Simulation summary

According to DFT-r2SCAN, Cu5Sn4 with Pd on 2 of 15 Cu sites and Pb on 6 of 12 Sn sites (remark: it fails the test of stability) has a (V_compound − V_elements)/V_elements of -5.38 %, a Δ_fH of -0.0252 eV/atom and an energy relative to competing phases of 0.0757 eV/atom.
At the DFT-r2SCAN level, Cu7Ga (space group #225) shows a convex hull distance ΔE_hull of 3 meV per atom, a cohesive energy per atom of 3.82 eV/atom, a DOS at E_F of 0.25 per eV per atom, a bare linear specific-heat coefficient γ_b of 4.72 mJ/(mol K²) and a mass density of 9.06 g/cm^3.
Experimentally, Ag2Se (P212121) has a cohesive energy of 2.91 eV per atom (heats of formation) and a density of 8 g/cm³. According to DFT-r2SCAN, Ag2Se (space group #63) has a convex hull distance ΔE_hull of 51 meV per atom, a cohesive energy per atom of 2.84 eV/atom, a DOS at E_F of 0.10 per eV per atom, a bare linear specific-heat coefficient γ_b of 0.69 mJ/(mol K²) and a mass density of 8.48 g/cm^3.
As measured, HfRh (phase not stated) has a Sommerfeld coefficient of 2.5 mJ/(mol K²) (annealed 2 h at 1300 °C, low-temperature specific heat). At the PBEsol+DMFT level, HfRh (space group #63) shows an electronic heat capacity coefficient of 2.696 mJ/(mol K²).
At the DFT-r2SCAN level, HfPd4Al3 (space group R-3m) shows a convex hull distance ΔE_hull of 57 meV per atom, a cohesive energy per atom of 5.02 eV/atom, a DOS at E_F of 0.45 per eV per atom, a bare linear specific-heat coefficient γ_b of 8.48 mJ/(mol K²), a mass density of 9.30 g/cm^3 and a formation energy with SOC of -0.823 eV/atom.
According to r2SCAN+rVV10, amorphous In52Ga48 oxide (remark: a learned potential made the glass) has a lattice vibrational entropy at room temperature of 2.51 k_B per atom and a zero-point energy of 65.2 meV per atom.
According to DFT-r2SCAN, Nd3FeGaS7 (space group #173) has a S_vib at 50 K of 42 J/(mol K), a S_vib at 100 K of 127 J/(mol K), a S_vib at 200 K of 276 J/(mol K), a S_vib at 298 K of 382 J/(mol K), a S_vib at 600 K of 582 J/(mol K) and a S_vib at 1000 K of 732 J/(mol K).
At the DFT-r2SCAN level, MgIr5Zn6 (space group Immm) shows a convex hull distance ΔE_hull of 49 meV per atom, a cohesive energy per atom of 4.11 eV/atom, a DOS at E_F of 0.28 per eV per atom, a bare linear specific-heat coefficient γ_b of 7.9 mJ/(mol K²), a mass density of 13.82 g/cm^3 and a formation energy with SOC of -0.238 eV/atom.